r²SCAN run on La0.8Si0.2O1.6 on a 4H-SiC substrate (remark: a learned potential made the glass) finished: ρ (insulator) = 5.597 g/cm^3, ion-clamped dielectric constant of the insulator = 3.793
r²SCAN run on SrO on a 4H-SiC substrate (remark: a learned potential made the glass) finished: ρ (insulator) = 4.12 g/cm^3, ion-clamped dielectric constant of the insulator = 3.25
r²SCAN run on Y0.9B0.1O1.5 on a 4H-SiC substrate (remark: a learned potential made the glass) finished: ρ (insulator) = 4.816 g/cm^3, ion-clamped dielectric constant of the insulator = 3.675
r²SCAN run on amorphous Si0.9Sc0.1O1.95 on Si (remark: a learned potential made the glass; this method failed its lab check) finished: ρ (insulator) = 2.341 g/cm^3, ion-clamped dielectric constant of the insulator = 2.259
r²SCAN run on Y0.8Ti0.2O1.6 on a GaN substrate (remark: a learned potential made the glass) finished: ρ (insulator) = 4.732 g/cm^3, ion-clamped dielectric constant of the insulator = 3.959
r²SCAN run on amorphous B0.5La0.5O0.91N0.39 on GaN (remark: a learned potential made the glass) finished: ρ (insulator) = 4.770 g/cm^3, ion-clamped dielectric constant of the insulator = 3.831
r²SCAN run on Be0.8Al0.2O1.1 on a 4H-SiC substrate (remark: a learned potential made the glass) finished: ρ (insulator) = 2.464 g/cm^3, ion-clamped dielectric constant of the insulator = 2.612
r²SCAN run on Pr0.6Ti0.4O1.03N0.44 on a GaN substrate (remark: a learned potential made the glass) finished: ρ (insulator) = 5.390 g/cm^3, ion-clamped dielectric constant of the insulator = 4.940
r²SCAN run on P0.9Pr0.1O2.4 on a GaN substrate (remark: a learned potential made the glass) finished: ρ (insulator) = 2.211 g/cm^3, ion-clamped dielectric constant of the insulator = 2.056
r²SCAN run on amorphous TaYO4 on GaN (remark: a learned potential made the glass) finished: ρ (insulator) = 6.546 g/cm^3, ion-clamped dielectric constant of the insulator = 3.909
r²SCAN run on amorphous Ga0.5Si0.5O1.5N0.17 on 4H-SiC (remark: a learned potential made the glass) finished: ρ (insulator) = 3.264 g/cm^3, ion-clamped dielectric constant of the insulator = 2.624